Simulation summary

According to r²SCAN, ScAgSn (P-62m) has a resistivity–mean free path product along the worst axis of 91.7 ×10⁻¹⁶ Ω m². At the r²SCAN level, PdTi3S6 (R-3) shows a resistivity–mean free path product along the worst axis of 60.5 ×10⁻¹⁶ Ω m². At the r²SCAN+rVV10 level, AuSnTe4 (P2/m) shows a resistivity–mean free path product along the worst axis of 65.2 ×10⁻¹⁶ Ω m². At the r²SCAN+rVV10 level, BiTeSe4 (P2/m) shows a resistivity–mean free path product along the worst axis of 29.8 ×10⁻¹⁶ Ω m². At the r²SCAN+rVV10 level, Tl2PaSn2S6 (C2/m) shows a resistivity–mean free path product along the worst axis of 168 ×10⁻¹⁶ Ω m². At the r²SCAN level, Ca6Ag2P (P21/c) shows a resistivity–mean free path product along the worst axis of 46.6 ×10⁻¹⁶ Ω m². According to r²SCAN, BaRh2Zn3 (Cmcm) has a resistivity–mean free path product along the worst axis of 51.9 ×10⁻¹⁶ Ω m². According to r²SCAN, BaLaZn4 (P6/mmm) has a resistivity–mean free path product along the worst axis of 41.1 ×10⁻¹⁶ Ω m². According to r²SCAN, Sc4OsHg3 (P4/mmm) has a resistivity–mean free path product along the worst axis of 14.1 ×10⁻¹⁶ Ω m². At the r²SCAN level, La3PtIn (C2/m) shows a resistivity–mean free path product along the worst axis of 36.4 ×10⁻¹⁶ Ω m². According to r²SCAN, Nb12MoSn3 (Pmmm) has a resistivity–mean free path product along the worst axis of 19.9 ×10⁻¹⁶ Ω m². At the r²SCAN level, Sc4Ni3C5 (C2/m) shows a resistivity–mean free path product along the worst axis of 44.0 ×10⁻¹⁶ Ω m².